Task: estimate the r2SCAN result for tetragonal Ga4AuRh5 in P4/mmm, No. 123.
Answer: formation energy from the elements -0.59 eV atom⁻¹

Task: estimate the r2SCAN result for orthorhombic Pu2US6 in Immm, No. 71.
Answer: formation energy from the elements -1.83 eV atom⁻¹

Task: estimate the r2SCAN result for LaRh2Ir3 in P6/mmm.
Answer: formation energy from the elements -0.39 eV atom⁻¹

Q: What does r2SCAN give for CaFe2O4-type Rh2NaO4?
A: The formation energy from the elements is -1.21 eV atom⁻¹.

Q: What does optB86b-vdW give for orthorhombic AlLa2Si2 in Immm, No. 71?
A: The formation energy from the elements is -0.67 eV atom⁻¹.

Q: What does r2SCAN give for YMg5Ag6 in P2/m?
A: The formation energy from the elements is -0.21 eV atom⁻¹.

Q: What does r²SCAN+U give for monoclinic Mn7SrO8 in P2_1, No. 4?
A: The formation energy from the elements is -2.07 eV atom⁻¹.

Q: What does SevenNet-l3i5 (machine-learned potential) give for rhombohedral BiMn2S in R-3m, No. 166?
A: The formation energy from the elements is -0.09 eV atom⁻¹.

Q: What does r2SCAN give for orthorhombic Au2PtCa5 in Pbam, No. 55?
A: The formation energy from the elements is -0.75 eV atom⁻¹.

Task: estimate the r2SCAN result for tetragonal AlNi12P3 in P4/mmm, No. 123.
Answer: formation energy from the elements -0.30 eV atom⁻¹

Q: What does PET-OMat-S (machine-learned potential) give for trigonal W3Ru2CN4 in P3m1, No. 156?
A: The formation energy from the elements is 0.07 eV atom⁻¹.

Task: estimate the HSE06 result for triclinic Ga2BaSiSe6 in P1, No. 1.
Answer: formation energy from the elements -1.03 eV atom⁻¹

Task: estimate the vdW-DF-cx result for orthorhombic Pd6Sc3Lu2Y in Immm, No. 71 (remark: doubtful: it includes the strain energy of another functional's geometry).
Answer: formation energy from the elements -0.88 eV atom⁻¹

Task: estimate the PET-OMAD-S (machine-learned potential) result for rhombohedral PbLu2Cl2 in R-3m, No. 166 (remark: doubtful: it includes the strain energy of another functional's geometry).
Answer: formation energy from the elements -1.26 eV atom⁻¹

Task: estimate the HSE06 result for monoclinic Pb2Zn3SiP6 in C2, No. 5.
Answer: formation energy from the elements -0.14 eV atom⁻¹

Task: estimate the r²SCAN+rVV10 result for tetragonal Bi2Se2Cl7 in P4/n, No. 85.
Answer: formation energy from the elements -0.96 eV atom⁻¹

Task: estimate the MACE-MPA-0 (machine-learned potential) result for cubic Zr3MgAs in Pm-3m, No. 221.
Answer: formation energy from the elements 0.00 eV atom⁻¹

Q: What does LAK give for orthorhombic Mo2Cr2NbTa in Imm2, No. 44 (remark: doubtful: it includes the strain energy of another functional's geometry)?
A: The formation energy from the elements is 0.23 eV atom⁻¹.

Q: What does r2SCAN give for monoclinic Ru3CoAs8 in P2/m, No. 10?
A: The formation energy from the elements is -0.39 eV atom⁻¹.

Task: estimate the r2SCAN result for monoclinic AuRhBa4 in C2/m, No. 12.
Answer: formation energy from the elements -0.41 eV atom⁻¹

Q: What does r²SCAN+rVV10 give for tetragonal TiK2I2Cl4 in I4/mmm, No. 139?
A: The formation energy from the elements is -1.82 eV atom⁻¹.

Q: What does r2SCAN give for MnCoPd2 in Fm-3m?
A: The formation energy from the elements is -0.21 eV atom⁻¹.

Task: estimate the r2SCAN result for monoclinic In4YN5 in P2_1, No. 4.
Answer: formation energy from the elements -0.42 eV atom⁻¹

Q: What does r²SCAN+rVV10 give for trigonal Re2TlCsO8 in P-3m1, No. 164?
A: The formation energy from the elements is -1.79 eV atom⁻¹.